compound, space group, method, result
VHf₂N₄, Pnma, r2SCAN+rVV10, unit cell volume 289.2 Å³; number of formula units Z 4
Y₂GeHfO₇, Cm, DFT-PBE, unit cell volume 340.4 Å³; number of atoms in the cell 22